formula, space group, method, result
NbAs6O12, R-3, r2SCAN, "volume of the unit cell (hexagonal axes, Z = 3) 853.2 Å³; volume per atom 14.97 Å³"
CuGe2As3, Cc, MACE-MPA-0 (machine-learned potential), volume of the unit cell 539.9 Å³; number of atoms in the cell 24